DFT results

Q: What does r2SCAN+D3(BJ) give for Pt4S2Se5Te in P3m1 (+1% equibiaxial strain in (0001))?
A: The lowest optical phonon at the zone centre (negative if imaginary) is 22.37 cm⁻¹.

Q: What does rVV10 give for As2STeSe in P2/m?
A: The lowest optical phonon at the zone centre (negative if imaginary) is -61.21 cm⁻¹.

Task: estimate the DFT-r2SCAN result for PtNpPH in P3m1.
Answer: mean Bader basin volume (Np) 19.2 Å³, mean Bader basin volume (Pt) 19.1 Å³, mean Bader basin volume (P) 18.4 Å³ and mean Bader basin volume (H) 4.2 Å³

Q: What does r2SCAN+SOC give for hole transport in TiAsO4F in C2/c?
A: The highest power factor over relaxation time (300 K) is 7.3 ×10¹⁰ W/(m K² s), the highest power factor over relaxation time (600 K) is 16 ×10¹⁰ W/(m K² s) and the highest power factor over relaxation time (900 K) is 22 ×10¹⁰ W/(m K² s).

Q: What does DFT-r2SCAN give for norsethite BaMgC2O6 in R-3m?
A: The mean Bader charge (Ba) is 1.69 e, the mean Bader charge (Mg) is 1.79 e, the mean Bader charge (C) is 2.38 e and the mean Bader charge (O) is -1.37 e.

Q: What does r2SCAN+rVV10 shifted to the HSE06 gap give for InRbOSe in Pmc21?
A: The calculated onset above band gap is 0.28 eV, the onset of direct absorption at 10 per μm is 3.46 eV, the direct absorption at 589 nm is 0.00 per μm and the efficiency of an ideal solar cell 0.5 μm thick by direct absorption is 6.1 %.

Q: What does r2SCAN+U give for the neutral Mn vacancy (V(Mn)) in cubic quadruple perovskite Mn7SrO12 (8c site (0.25, 0.25, 0.25), under Mn-rich conditions)?
A: The unrelaxed formation energy is 7.38 eV and the change of net moment is -7 μB.

Q: What does DFT-r2SCAN give for Sn3Au8Sr2Ba in Pnnm?
A: The magnetic moment is 0.00 μB per atom.

Task: estimate the DFT-r2SCAN result for AuTa2C in P63/mmc.
Answer: bulk modulus 232 GPa

Task: estimate the r2SCAN+rVV10 result for Fd-3m Bi2Ru2O7(100) on Fm-3m ZrN(100).
Answer: work of separation 2.80 J/m² and shortest distance across 1.91 Å

Task: estimate the DFT-r2SCAN result for Zn17MnHf in R3m.
Answer: electrons per atom (filled shells, Hf 5d) 4.0, band centre from the Fermi level (filled shells, Hf 5d) -2.11 eV, electrons per atom (filled shells, Mn 3d) 5.6, band centre from the Fermi level (filled shells, Mn 3d) -3.60 eV, electrons per atom (filled shells, Zn 3d) 10 and band centre from the Fermi level (filled shells, Zn 3d) -8.02 eV

Q: What does DFT-r2SCAN give for Au2Rh3Ba8 in C2/m?
A: The plasma frequency is 1.78 eV, the rms Fermi velocity is 2.99 ×10⁵ m/s, the resistivity times mean free path is 51.5 ×10⁻¹⁶ Ω m², the lowest plasma frequency is 1.59 eV, the highest plasma frequency is 1.96 eV and the resistivity times mean free path along best axis is 46.1 ×10⁻¹⁶ Ω m².

Task: estimate the DFT-r2SCAN result for Sc2TeSe in P-6m2 (+4.5% [0001] uniaxial strain).
Answer: volume 23.3 Å³ per atom

Q: What does r2SCAN+U give for NiMgO2 in I41/amd?
A: The gap slope with pressure is 7.3 meV/GPa, the calculated gap slope with log volume is -1.38 eV, the calculated least direct gap slope with log volume is -1.80 eV, the log moment slope with log volume is 0.08 and the hydrostatic bulk modulus is 189 GPa.

Task: estimate the DFT-r2SCAN result for Re3Ba5O15Br in P63cm.
Answer: mean longitudinal polar phonon 38 meV

Q: What does DFT-r2SCAN give for ZrHf3As4 in P3m1?
A: The states at Fermi level with spin-orbit coupling is 0.29 per eV per atom.